First-principles data

| Formula | Space group | Case | Theory | Remark | Result |
|---|---|---|---|---|---|
| manganese iridium sulfide (MnIrS4) | P2_1/c | - | DFT-r2SCAN | - | mass density 7.32 g/cm³; decomposition energy (negative if stable) 109 meV per atom; crystal binding energy relative to isolated atoms 4.24 eV atom⁻¹; N(EF) 0.09 per eV per atom |
| silver gold sulfide (AgAuS) | C2/m | - | r2SCAN+rVV10 | - | shear modulus 11 GPa; modulus of elasticity in tension 30 GPa |
| NbSiC2 | Pm | +3.6% biaxial strain in the (001) plane | SCAN | doubtful: the average over energy may be far from the value at the Fermi level itself, and can even change the other way | average DOS within approximately ±0.4 eV of the Fermi level 0.297 states/eV per atom |
| niobium iridium boride (NbIrB3) | Cmcm | compare: mixture | BEEF-vdW against the same mixture | - | ΔE vs. competing-phase mixture (BEEF-vdW) 16 meV per atom |